Calculated properties

AuSc₃C in #174 by r2SCAN meta-GGA -> 3d-projected electron count per Sc site in the occupied bands 1.9, occupied Sc 3d band center relative to the Fermi level -1.92 eV, 5d-projected electron count per Au site in the occupied bands 9.5, occupied Au 5d band center relative to the Fermi level -5.15 eV, 2p-projected electron count per C site in the occupied bands 3.4, occupied C 2p band center relative to the Fermi level -3.57 eV
GaLa₃I₃ in #214 by r²SCAN+rVV10 -> absorptive part of the interband relative permittivity at 3 eV 4.9, absorptive part of the interband relative permittivity at 5 eV 3.1
TiHf₃O₈ in #121 by SevenNet-l3i5+D3(BJ) (machine-learned potential) (remark: doubtful: the cell is unstable against strain in DFT) -> stiffness matrix element C11 344.7 GPa, stiffness matrix element C12 203.7 GPa, stiffness matrix element C13 98.44 GPa, stiffness matrix element C33 292.1 GPa, stiffness matrix element C44 -0.16 GPa
monoclinic YKRb₂F₆ by r2SCAN meta-GGA -> r²SCAN bandgap excluding SOC 7.34 eV
ZrPO₄F in #15, substitutional Pm on the Zr site by r²SCAN with HSE06 band edges (remark: further charges may be stable; 4f levels left out) -> acceptor ionization energy (0/−) 1.79 eV, E_CBM - E(0/−) 4.34 eV
Fe5O7 in Cm by r²SCAN+U -> mass per unit volume 5.54 g cm⁻³, decomposition energy ΔE_d (compound minus competing phases) 126 meV atom⁻¹
Bi₄Hf₅ in #87 by r²SCAN+rVV10 -> shear modulus G 21 GPa, E 58 GPa
MnLi₂N₂ in #164 by r2SCAN meta-GGA -> energy above the convex hull 0.0 meV atom⁻¹, mass per unit volume 3.91 g cm⁻³